[r2SCAN] TbNi2As2 (P4/nmm) (remark: 4f moments left out): total spin moment = 0.00 μB per formula unit